DFT results

B3LYP run on La4FeSb2S10 in Pbcm, orthorhombic finished: unit cell volume = 1638 Å³, number of formula units Z = 4
r2SCAN+rVV10 run on ThIBr in P63/mmc finished: volume of the conventional unit cell (Z = 4) = 399.2 Å³, volume per atom = 33.27 Å³
PBEsol run on LaPb2TaO6 in Pmm2 finished: unit cell volume (10 atoms) = 171.5 Å³, volume per atom = 17.15 Å³
PBEsol run on Co2As in Pnma, orthorhombic finished: cell volume V = 136.3 Å³, number of formula units Z = 4